When ScMgZr (P4/nmm, No. 129) is calculated with r²SCAN, the principal component of the electric field gradient at the scandium site is 0.44 ×10²¹ V/m², the asymmetry parameter of the electric field gradient at Sc is 0.00, the absolute value of eQV_zz/h at the scandium nucleus is 2.32 MHz, the Sc NQR frequency ν_NQR (highest line) is 0.498 MHz, the principal component of the electric field gradient at the magnesium site is -0.04 ×10²¹ V/m² and the asymmetry parameter of the electric field gradient at Mg is 0.00.